Computed values

Q: What does r2SCAN+rVV10 give for Zr4VWN6 in C2/m (remark: not the ground state; doubtful: the cell and its end members may not have kept one structure)?
A: The energy of mixing from Zr2VN3 and Zr2WN3 in the Immm structure is -21.37 meV/atom.